Calculated properties

1. IrTi$_{3}$O (space group #63): r2SCAN magnetic moment 0.00 μ_B/atom
2. AuIr$_{5}$Y$_{6}$ (space group #71): r2SCAN elastic modulus c$_{11}$ 203 GPa, elastic modulus c$_{12}$ 102 GPa, elastic modulus c$_{13}$ 94.8 GPa, elastic modulus c$_{22}$ 176 GPa, elastic modulus c$_{23}$ 101 GPa, elastic modulus c$_{33}$ 204 GPa
3. BeAl2SiO6 (space group I41/amd): r2SCAN shear modulus μ 150 GPa, Young modulus 368 GPa
4. ZrNbSe4 (space group P2/m): r2SCAN+rVV10 exfoliation energy per unit area 21.8 meV/Å^2, exfoliation energy excluding the vdW contribution 5.44 meV/Å^2
5. CdCaBr$_{2}$ (space group #166): G0W0+BSE binding energy E$_{b}$ of the lowest-energy direct exciton 0.636 eV, n$_{BSE}$(589 nm) 2.162
6. ZnCo$_{2}$Y$_{3}$ (space group #123): PBEsol (remark: without LO-TO splitting) highest Γ-point phonon frequency 200 1/cm
7. Al$_{7}$Zn$_{3}$ (space group #12): r2SCAN λ at the reflectance dip 690 nm, reflectance at the local minimum of the reflection spectrum 75 %
8. SbH (space group #12): r2SCAN+rVV10 mean atoms-in-molecules (AIM) basin volume for Sb 39.5 Å^3, mean atoms-in-molecules (AIM) basin volume for H 10.3 Å^3
9. Bi$_{4}$SrTe$_{4}$ (space group #164), interstitial hydrogen atom (H$_\text{i}$): r2SCAN+rVV10 ΔV on adding one H atom -1.7 Å^3, Δμ$_{tot}$ of the cell upon incorporation of a single H atom 0.00 μB
10. In$_{5}$Co$_{2}$Zr$_{2}$Hf$_{2}$ (space group #10): r2SCAN NN Co–Co separation 2.60 Å, d$_{NN}$(Zr–Co) 2.61 Å, d$_{NN}$(Hf–Co) 2.62 Å, d$_{NN}$(Co–In) 2.78 Å, NN In–In separation 2.96 Å
11. GaZnCoMn (space group #121): r2SCAN volume 12.8 Å³ per atom
12. MnSrO$_{3}$ (space group #12): r2SCAN+U shifted to the HSE06 gap lowest photon energy with direct absorption coefficient α$_{dir}$ ≥ 1 μm⁻¹ 4.18 eV, computed offset of the absorption onset above the band gap 0.25 eV, lowest photon energy with direct absorption coefficient α$_{dir}$ ≥ 10 μm⁻¹ 4.43 eV, optical absorption coefficient for vertical transitions at a wavelength of 589 nm 0.00 per μm, η$_{max}$ of an ideal 0.5 μm thick solar cell (direct transitions only) 0.0 %
13. Zn$_{2}$Ni$_{9}$Cr (space group #123): r2SCAN hyperbolic bandwidth 0.00 eV, mean interband ε″ (800–2500 nm) 68
14. Pt8Cu2Ga (space group C2/m): r2SCAN main component V$_{zz}$ of the EFG tensor at Cu 1.12 ×10²¹ V/m², copper electric field gradient (EFG) asymmetry parameter 0.91, magnitude of the Cu quadrupole coupling constant 5.96 MHz, frequency of the uppermost Cu NQR line 3.36 MHz, main component V$_{zz}$ of the EFG tensor at Ga 2.34 ×10²¹ V/m², gallium electric field gradient (EFG) asymmetry parameter 0.26
15. CuNb$_{2}$Si$_{2}$ (space group #71), (121) face: r2SCAN+rVV10 surface energy σ 2.03 J m⁻²
16. NbZrSb (space group #62): r2SCAN L* 77, a* value 0.00, colour coordinate b* 4, C*$_{ab}$ 4
17. Zn4STe3 (space group R3m): HSE06 computed E$_{g}$ 1.42 eV
18. VRuPtPd (space group Pmmm), on the lattice of TaRuPtPd: HSE06 computed E$_{g}$ 0.00 eV
19. Bi$_{6}$Al$_{2}$Ca$_{5}$ (space group #55), (120) face, top layer CaBi, then 2 Bi: r2SCAN+rVV10 work function φ 4.23 eV
20. GaZnAu$_{3}$Ag (space group #11): r2SCAN plasma frequency ω$_{p}$ 6.36 eV, root mean square (RMS) electron velocity on the Fermi surface 9.91 ×10⁵ m/s, figure of merit ρ$_{0λ}$ 12.8 ×10⁻¹⁶ Ω m², smallest intraband plasma frequency 6.21 eV, max. plasma freq. 6.48 eV, product of bulk resistivity and mean free path (ρ$_{0λ}$) along the optimal axis 12.3 ×10⁻¹⁶ Ω m²
21. Be$_{2}$TlF$_{5}$ (space group #15): r2SCAN (remark: has imaginary modes; without LO-TO splitting) highest Γ-point phonon frequency 1017 1/cm
22. HgCd2S3 (space group Cmc21), Hg vacancy, in the growth that favours it most: r2SCAN+rVV10 with HSE06 band edges (remark: further charges may be stable) E$_{form}$ (E$_{F}$ at midgap) 2.13 eV
23. Fr3PdH5 (space group P4/mbm): r2SCAN energy separation between the two highest valence bands 0.87 eV
24. Mo$_{8}$WTa$_{2}$ (space group #12): r2SCAN plasma frequency ω$_{p}$ 6.52 eV, root mean square (RMS) electron velocity on the Fermi surface 7.65 ×10⁵ m/s, figure of merit ρ$_{0λ}$ 9.53 ×10⁻¹⁶ Ω m², smallest intraband plasma frequency 6.17 eV, max. plasma freq. 6.77 eV, product of bulk resistivity and mean free path (ρ$_{0λ}$) along the optimal axis 9.10 ×10⁻¹⁶ Ω m²
25. BaNdFe2O5 (space group Pmma): r2SCAN+U enthalpy of formation -2.57 eV/atom
26. MoZnMgO$_{4}$ (space group #74): r2SCAN+U Bader partial charge averaged over Mg sites 1.75 e, Bader partial charge averaged over Zn sites 1.34 e, Bader partial charge averaged over Mo sites 2.31 e, Bader partial charge averaged over O sites -1.35 e
27. Tc$_{2}$Dy$_{5}$O$_{12}$ (space group #12): r2SCAN total moment (4f moments not included) 0.00 μB per formula unit
28. ZnSn0.875Si0.125P2 (space group I-42d), random alloy: r2SCAN mixing energy 7.3 meV/atom, mixing enthalpy interaction parameter 0.268 eV per shared site, density 4.40 g/cm^3, relative volume of mixing ΔV$_{mix}$/V$_{Vegard}$ 0.0 %
29. WAlO$_{4}$ (space group #12), temp. 300 K: r2SCAN+U median phonon group velocity (heat-carrying modes, minimum-κ direction) 2.7 km s⁻¹, median lifetime of heat-carrying phonons along the direction of lowest thermal conductivity 20 ps
30. Cr$_{2}$GaRbO$_{8}$ (space group #12): r2SCAN Rb-projected mean phonon frequency 73 1/cm, Ga-projected mean phonon frequency 217 1/cm, Cr-projected mean phonon frequency 456 1/cm, O-projected mean phonon frequency 449 1/cm
31. ZnTe(100) (F$\bar{4}$3m)/InAs(100) (F$\bar{4}$3m) heterostructure, lattice match 3: r2SCAN+rVV10 (remark: this method missed its lab check) conduction band lineup (film measured from the substrate) 1.81 eV
32. WNbZr (space group #74): r2SCAN DOS at E$_{F}$ with SOC 0.98 per eV per atom, binding energy per atom relative to free atoms (SOC included) 6.54 eV/atom